compound; symmetry; system; functional; result
SrBiRuO6; P-31c; -; r2SCAN + spin-orbit coupling; "magnetic anisotropy constant 1.44 MJ/m³; magnetic anisotropy energy 1.2 meV per magnetic atom"
MnPtF₆ (manganese platinum fluoride); R-3, No. 148; -; r2SCAN+U; "thermal pressure at 300 K (a) 1.3 MPa/K; thermal pressure at 300 K (b) 1.3 MPa/K; thermal pressure at 300 K (c) 1.4 MPa/K"
MnNiRhZn; F-43m; -; r²SCAN; "magnetisation 1.02 T; spin polarisation at Fermi level 7 %"
B4 MgSe; -; Se self-interstitial (Seᵢ), under the most favorable growth conditions for the defect; r2SCAN+rVV10 with HSE06 band edges; formation energy with Fermi level in mid gap 1.51 eV
Sr₂MnHfS₅ (strontium manganese hafnium sulfide); Cmc2₁, No. 36; -; r²SCAN; "Neel temperature 43 K; mean field temperature 245 K; Curie Weiss temperature -249 K; magnon bandwidth 26 meV; fastest magnon speed 16 km/s"
rock-salt GeSe; -; -; r²SCAN; "absorption of a small sphere in water (400 to 700 nm) 6.5 μm²/μm³; absorption of a small sphere in water (700 to 1350 nm) 1.4 μm²/μm³"
CsLiFe2I8; P-3; -; r2SCAN+U+rVV10; distance to the next valence band of its spin 0.00 eV
ZnS; P3m1; -; r2SCAN shifted to the HSE06 gap; "onset of direct absorption at 1 per μm 3.42 eV; calculated onset above band gap 0.03 eV; onset of direct absorption at 10 per μm 4.60 eV; direct absorption at 589 nm 0.00 per μm; efficiency of an ideal solar cell 0.5 μm thick by direct absorption 1.6 %"